First-principles data

When Li3Sc4Ni4Zn3Sb7 [Imm2] (gap: HSE06, wavelength: 193, thickness: 500) is calculated with r2SCAN with independent particles and HSE06's gap, at long wavelengths, the long-wave refractive index by independent particles is 4.12 and the long-wave birefringence by independent particles is 0.014.